DFT results

Formula  Space group  Method  Calculated whole band gap of the insulating spin [eV]
cubic Ba2InReO6  Fm-3m  r²SCAN  3.50
SrIn(PO4)2  C2/m  r²SCAN  5.32